Calculated properties

KSrLaTi2ReO9 in P3c1 by r2SCAN+U → unit cell volume (Z = 2) 364.2 Å³
HfSeI2 in R3m by DFT (LDA) (remark: doubtful: it relaxed to a cell whose proportions differ from the given one's by over 8%) → volume of the unit cell (hexagonal axes, 12 atoms) 372.0 Å³
LuO4Sb in P2_1/c by DFT-r2SCAN → cell volume V 291.4 Å³, number of atoms in the cell 24
Ni2Si2Y in I4/mmm by r2SCAN+rVV10 → cell volume V (10 atoms) 146.8 Å³
Hf5Ta in P-62m by DFT-r2SCAN → unit cell volume 129.7 Å³, number of atoms in the cell 6
Li4Rh8Sn3 in Pm-3m by DFT-r2SCAN → volume of the conventional unit cell 221.2 Å³, number of formula units Z 1
B4BaHN5 in P2_1/c by DFT-r2SCAN → volume of the unit cell (44 atoms) 568.5 Å³, volume per atom 12.92 Å³
Cu in Fm-3m by DFT-r2SCAN → unit cell volume 45.93 Å³, number of atoms in the cell 4
AgCdKSSe in P-1 by DFT-PBEsol → conventional cell volume 266.6 Å³, number of atoms in the cell 10, volume per atom 26.66 Å³
Ti5Sn2Sb in Pbam by DFT-r2SCAN → unit cell volume (Z = 2) 299.4 Å³
B3 aluminum phosphide by GFN1-xTB (tight binding) → cell volume 172.0 Å³, number of atoms in the cell 8
O4PtZn2 in Cm by DFT-r2SCAN → volume of the unit cell 1254 Å³, number of atoms in the cell 112